| compound | symmetry | case | method | remark | result |
|---|---|---|---|---|---|
| Ag3Cd2AsO6 | C2/m, monoclinic | - | DFT-HSE06 | - | calculated band gap 1.37 eV |
| VMoO5 | Cm | - | r2SCAN+U+rVV10 | - | B/G ratio 2.20; longitudinal sound velocity 6.21 km/s; transverse sound velocity 3.30 km/s; average sound velocity 3.69 km/s; Debye temperature 469 K; minimum lattice contribution to the thermal conductivity 1.3 W m⁻¹ K⁻¹ |
| Cd3Al3Sb3SO2 | Cm, monoclinic | - | AM05 | doubtful: it includes the strain energy of another functional's geometry | formation energy from the elements -0.54 eV/atom |
| Ca2YMg3 | P4/mmm, tetragonal | - | revTPSS | - | electronic density of states near the Fermi level (within about 0.2 eV) 1.043 states/eV per atom |
| P63/mmc LiO(0001) on Pnma BaCO3(001) | - | - | r2SCAN+rVV10 with HSE06 band edges | - | valence band step from BaCO3 to LiO 1.38 eV; conduction band step from BaCO3 to LiO -0.525 eV |
| MgSnAsP | I212121, orthorhombic | 300 K | r2SCAN+rVV10 | - | phonon thermal conductivity (κ_ph) 13 W m⁻¹ K⁻¹; monoisotopic lattice thermal conductivity 13 W m⁻¹ K⁻¹; phonon thermal conductivity for a grain size of 100 nm 5.0 W m⁻¹ K⁻¹; lattice contribution to the thermal diffusivity 8.8 mm²/s; volumetric heat capacity at constant volume 1.45 MJ/(m³ K); anharmonic phonon linewidth as a percentage of phonon frequency (weighted by heat capacity) 0.84 |
| LiSc2Br6 | C2/c | - | r2SCAN+rVV10 | - | m_e* along c 1.5 m_0; effective mass of electrons normal to the (100) plane 3.8 m_0; b-axis electron effective mass 4.9 m_0 |
| NiTi2O2(PO4)2 | P21/c, monoclinic | - | r2SCAN+U shifted to the HSE06 gap | - | photon energy hν at the 1 per micron onset of direct absorption 4.71 eV; calculated absorption onset energy minus bandgap 0.16 eV; photon energy hν at the 10 per micron onset of direct absorption 5.03 eV; α at 589 nm (direct transitions only) 0.00 per μm; ideal PCE at 0.5 μm absorber thickness (direct transitions only) 0.0 % |